Calculated properties

Crystal & Symmetry & Theory & Result \\
\hline
rock-salt NaF & Fm-3m & vdW-DF2 & unit cell volume (Z = 4) 102.2 Å³ \\
C$_{34}$H$_{22}$N$_{2}$S$_{6}$ & P$\bar{1}$ & r²SCAN+rVV10 & unit-cell volume (Z = 1) 668.8 Å³ \\
NbTiGa$_{6}$ & C2/m & PET-MAD-S 1.6 (machine-learned potential) & unit-cell volume 248.2 Å³; number of formula units Z 2 \\
GaAl$_{3}$N$_{2}$As$_{2}$ & P3m1 & PET-OMAD-S (machine-learned potential) & unit-cell volume 129.8 Å³; number of formula units Z 1 \\